GeSbS [No. 52]; r²SCAN+rVV10; gap slope with pressure: -154 meV/GPa; calculated gap slope with log volume: 2.45 eV; calculated least direct gap slope with log volume: 2.74 eV; hydrostatic bulk modulus: 15.9 GPa
Ba3Rh4Ge16 [I4/mmm]; r²SCAN; states at the Fermi level: 0.46 per eV per atom
BaAuIn4 [No. 63]; r²SCAN; states at the Fermi level per eV per atom of its element (Ba 5d): 0.31; states at the Fermi level per eV per atom of its element (Au 5d): 0.062; states at the Fermi level per eV per atom of its element (In 5s): 0.077; states at the Fermi level per eV per atom of its element (In 5p): 0.25
delafossite YCuO2 [No. 166], Sb_Cu, 1 in 7; HSE (remark: doubtful: the result may have an error that comes from the set-up or the analysis); largest spin moment on one atom: 0.315 μB
Ag4AuZn4 [No. 139]; r²SCAN; resistivity times mean free path along worst axis: 9.72 ×10⁻¹⁶ Ω m²
Rb2MnNp2Te6 [C2/m]; r²SCAN+rVV10; band centre from the Fermi level (filled shells, Np 5f): -0.93 eV; electrons per atom (filled shells, Te 5s): 1.7; band centre from the Fermi level (filled shells, Te 5s): -10.41 eV; electrons per atom (filled shells, Te 5p): 4.6; band centre from the Fermi level (filled shells, Te 5p): -1.99 eV
Zr2PtPdGe2 [No. 187]; r²SCAN; bulk modulus: 157 GPa
rh-In2O3, -1.5% uniaxial strain along [1-100]; BLYP (remark: doubtful); hole mass (harmonic mean over directions): 1.545 m_e
YZn6Ga2 [No. 123]; r²SCAN; states at the Fermi level: 0.21 per eV per atom
ordered In0.6Ga0.4As0.8Sb0.2 [No. 160], at 1.5 GPa; optPBE-vdW; lowest optical phonon at the zone centre (negative if imaginary): 25.25 cm⁻¹
Al [No. 213]; GGA-PBEsol; formation energy: 0.1 eV/atom
Sc2CoNiGa10 [No. 123]; r²SCAN; states at the Fermi level per eV per atom of its element (Sc 3d): 0.38; states at the Fermi level per eV per atom of its element (Co 3d): 0.53; states at the Fermi level per eV per atom of its element (Ni 3d): 0.27; states at the Fermi level per eV per atom of its element (Ga 4s): 0.038; states at the Fermi level per eV per atom of its element (Ga 4p): 0.15